Simulation summary

With r2SCAN meta-GGA, we obtain for Au4 In1 Sc1 [C2/m] a C46 of -2.2 GPa. With r2SCAN meta-GGA, we obtain for Gd-155 Moessbauer spectrometry of C2 Gd1 Li1 N4 [P21/m] a Gd IS (vs. SmPd3 source) of 0.59 mm/s, an eQV_zz(Gd) of 5.55 mm/s, a Gd-site V_zz of 12.6 ×10²¹ V/m² and a Gd-site field-gradient asymmetry parameter of 0.42. With r2SCAN meta-GGA, we obtain for Au8 Zn1 [I4/mmm] an imaginary dielectric function ε_2 (interband only) at 3 eV of 8.5 and an imaginary dielectric function ε_2 (interband only) at 5 eV of 4.5. Calculations on Ca2 Se4 Sn1 [Pbam] with r²SCAN+rVV10 yield a ΔE(VB1–VB2) of 0.00 eV. With HSE06 hybrid DFT, we obtain for As1 In1 La1 N1 [P63mc] a calculated minimum direct band gap of 2.03 eV, a calculated band gap including spin-orbit coupling of 1.91 eV, a density of 6.28 g/cm^3 and a decomposition energy (negative if stable) of -36 meV/atom. Calculations on BeSeO3·H2O [P212121] with r2SCAN meta-GGA yield an average Bader charge of Be of 1.77 e, an average Bader charge of H of 0.66 e, an average Bader charge of Se of 2.14 e and an average Bader charge of O of -1.31 e. Calculations on a film of tetragonal Mn2Au(001) on tetragonal Y2Ge2O7(001) with r²SCAN+rVV10 yield a shortest distance across the interface of 1.84 angstrom. Calculations on C26H22N4O2 [P-1] with r²SCAN+rVV10 yield a bandgap pressure coefficient α_P of -36.2 meV/GPa, a calculated volumetric deformation potential of the energy gap of 0.43 eV, a calculated derivative of the smallest direct gap with respect to ln V of 0.35 eV and a bulk modulus of 11.9 GPa. Calculations on LiSrPO4 [P61] with r2SCAN meta-GGA yield an E_hull of 13 meV/atom, a cohesive energy E_c of 5.52 eV atom⁻¹ and a density of 3.55 g/cm^3. With r2SCAN meta-GGA, we obtain for In1 Sn1 Sr1 Zn2 [I4mm] an imaginary dielectric function ε_2 (interband only) at 0.5 eV of 22, an imaginary dielectric function ε_2 (interband only) at 0.75 eV of 16, an imaginary dielectric function ε_2 (interband only) at 1 eV of 13, an imaginary dielectric function ε_2 (interband only) at 1.25 eV of 21, an imaginary dielectric function ε_2 (interband only) at 1.5 eV of 24 and an imaginary dielectric function ε_2 (interband only) at 2 eV of 24. With r²SCAN+U, we obtain for Cl6 K1 Pb1 Pu1 [P42nm] an E_hull of 48 meV/atom and a density of 3.83 g/cm^3. With r²SCAN+rVV10, we obtain for Cl2 Cs1 Hg1 [I4/mmm] an imaginary dielectric function ε_2 (interband only) at 3 eV of 1.5 and an imaginary dielectric function ε_2 (interband only) at 5 eV of 1.5. Calculations on Zr-site W (W_{Zr}) (site 1 of 2) in ordered Hf0.5Zr0.375Ti0.125 [Pmn21] (1 out of 12) with TPSS (remark: doubtful: it includes the strain energy of another functional's geometry) yield a substitutional energy of 1.3 eV. With r2SCAN meta-GGA, we obtain for alpha-sodium vanadium trioxide [C2/c] a bandgap pressure coefficient α_P of -16.4 meV/GPa, a calculated volumetric deformation potential of the energy gap of 0.55 eV, a calculated derivative of the smallest direct gap with respect to ln V of 0.34 eV and a bulk modulus of 33.2 GPa. With PET-OMat-S (machine-learned potential), we obtain for Fe1 Rb2 Se2 [Ibam] an E_form of -0.8 eV atom⁻¹. With r²SCAN+rVV10, we obtain for Ni1 Te4 Zr2 [Cm] a Drude plasma frequency of 1.25 eV, an RMS Fermi velocity of 3.38 ×10⁵ m/s, a ρλ of 114 ×10⁻¹⁶ Ω m², a lowest plasma frequency ω_p of 1.01 eV, a max. plasma freq. of 1.43 eV and a ρλ product along the best axis of 90.7 ×10⁻¹⁶ Ω m². With r2SCAN meta-GGA, we obtain for the (210) facet of Al3 B2 Ru4 [P4/mmm] (outermost layer half a plane of Ru2Al, subsurface B) an electron work function of 4.5 eV. With Boltzmann equation in the hybrid HSE06, we obtain for BaCu2O4 [C2/m] (temperature: 300) an average κ_L at 300 K (HSE06, BTE) of 9.03 W/m-K, a LTC in the most thermally resistive direction at 300 K from the phonon Boltzmann equation at the HSE06 level of 1.45 W/m-K, a lattice thermal conductivity anisotropy ratio κ_max/κ_min at 300 K (BTE, HSE06) of 16.33, a phonon ⟨Γ/ω⟩ at 300 K (HSE06, BTE) of 2.50 % and a fractional contribution of the wave-like channel to κ_ph at T = 300 K (BTE, HSE06 force constants) of 5.98 %. Calculations on F9 Fr3 Hg2 K1 [P-3m1] with HSE06 hybrid DFT yield a calculated energy gap for one spin direction of 4.41 eV. With HSE06 hybrid DFT, we obtain for mercury hydroxyfluoride (Hg(OH)F) [P212121] a calculated minimum direct band gap of 3.12 eV, a calculated band gap including spin-orbit coupling of 2.73 eV and a calculated smallest direct gap including spin–orbit coupling (SOC) of 3.05 eV. With r²SCAN+rVV10 with HSE06 band edges, we obtain for tetragonal RbAgO(101) grown on hexagonal MoSe2(0001), lattice match 2 a valence-band offset (RbAgO minus MoSe2) of 0.331 eV and a conduction-band offset (RbAgO minus MoSe2) of 1.81 eV. With HSE06 hybrid DFT, we obtain for the (100) surface of Ba3GeO5 [I4/mcm] (ending in Ba over 2 O, from the bulk band edges) a conduction band minimum below the vacuum level of -1.9 eV. Calculations on Ge4 Ir2 Y3 [C2/m] with r2SCAN meta-GGA yield a Drude plasma frequency of 2.72 eV, an RMS Fermi velocity of 4.78 ×10⁵ m/s, a ρλ of 32.7 ×10⁻¹⁶ Ω m², a lowest plasma frequency ω_p of 2.04 eV, a max. plasma freq. of 3.18 eV and a ρλ product along the best axis of 24.2 ×10⁻¹⁶ Ω m². With DFT (PBEsol), we obtain for layered lithium chromite (spins antiparallel between neighbouring (10-11) planes) a density of 4.453 g/cm^3 and a mean distance to the closest neighbouring atom of 2.002 angstrom. With r2SCAN meta-GGA, we obtain for Pr1 Ru1 Si1 [P4/nmm] a colour parameter L* of 74, a CIE a* of -5, a b* (CIELAB color) of 1 and a CIE 1976 a,b chroma of 5. Calculations on La2Sn2O5 [P21/m] with PET-MAD, harmonic, on a structure that the potential relaxed and DFT didn't yield a lowest Γ-point optical phonon frequency from a machine-learned potential (negative if imaginary) of 70 cm^-1, a maximum phonon frequency at Γ from a machine-learned interatomic potential (no NAC) of 569 cm^-1, a lowest cell-doubling zone-boundary phonon frequency (MLIP, imaginary modes shown as negative) of 41 cm^-1, an imaginary soft-mode frequency from an ML potential (most negative value, 0 if none) of 0 cm^-1, a highest phonon frequency from a machine-learned interatomic potential of 613 cm^-1 and a first moment of the normalised phonon DOS from a machine-learned potential of 251 cm^-1. With r2SCAN meta-GGA, we obtain for Sc2RhAu [P4/mmm] a colour parameter L* of 69, a CIE a* of 5, a b* (CIELAB color) of 13 and a CIE 1976 a,b chroma of 14. With AM05+SOC, we obtain for CsCl-type PtAl a mean magnitude of the group velocity on the Fermi surface of 9.452 10⁵ m/s. With r²SCAN+U, we obtain for BaNi2F6 [Pnma] a magnetic moment of 0.0 μ_B/atom. With HSE06 with spin–orbit coupling, we obtain for the Hg0.1875Cd0.8125S0.875Te0.125–InAs0.25P0.625Sb0.125 heterointerface on a (110) InAs substrate a valence-band offset (Hg0.1875Cd0.8125S0.875Te0.125 minus InAs0.25P0.625Sb0.125) of -0.771 eV, a calculated E_g(Hg0.1875Cd0.8125S0.875Te0.125) of 1.208 eV and a calculated E_g(InAs0.25P0.625Sb0.125) of 0.541 eV. Calculations on Mg2SnGeAs4 [I-4] with HSE06 hybrid DFT (remark: without LO-TO splitting) yield a top zone-centre optical mode of 297 cm^-1. With r2SCAN meta-GGA, we obtain for the (001) facet of weberite calcium pyroantimonate (outermost layer O, subsurface 2 O and, on the other side, outermost layer 4 O, subsurface Ca2Sb2) an avg. surface energy γ_s of 1.64 J m-2 and a directionally averaged mean tensile surface stress f of 0.1 N/m.